With LDA, we obtain for PbSe2 in I4/mcm, #140 a conventional cell volume (Z = 4) of 305.9 Å³ and a volume per atom of 25.49 Å³.

Calculations on LiO3Ta in Pnma, #62 with r2SCAN yield a volume of the conventional unit cell of 202.8 Å³ and a number of atoms in the cell of 20.

With r2SCAN, we obtain for CdGeLi2Se4 in I-42m, #121 a unit cell volume of 392.5 Å³ and a number of formula units Z of 2.

Calculations on AgScS2 in R-3m with r2SCAN+rVV10 yield a volume of the conventional unit cell (hexagonal axes) of 229.9 Å³ and a number of formula units Z of 3.

Calculations on dhcp Co with MACE-MPA-0 (machine-learned potential) yield a unit cell volume (4 atoms) of 43.54 Å³.

Calculations on AlAsInN in Pmm2, #25 with PBEsol yield a unit cell volume of 72.60 Å³ and a number of atoms in the cell of 4.

With PET-OMat-S (machine-learned potential), we obtain for Cu4Se4Ti in I-42m, #121 a unit-cell volume of 363.8 Å³ and a number of atoms in the cell of 18.

With PBEsol, we obtain for AlAs2B in P-4m2, #115 a volume of the conventional unit cell of 143.7 Å³ and a number of atoms in the cell of 8.

With PBEsol, we obtain for CuPSr in P6_3/mmc, #194 a cell volume of 120.2 Å³, a number of formula units Z of 2 and a volume per atom of 20.03 Å³.

Calculations on ordered Hg0.5Zn0.5Sb in P2_1/m, #11 with r2SCAN+rVV10 yield a unit cell volume (8 atoms) of 224.0 Å³.

Calculations on LuRu in Pm-3m, #221 with r2SCAN yield a cell volume of 36.34 Å³ and a number of formula units Z of 1.

With PBE, we obtain for ordered Si0.5Ge0.5 in P3m1, #156 a cell volume V of 176.5 Å³, a number of atoms in the cell of 8 and a volume per atom of 22.06 Å³.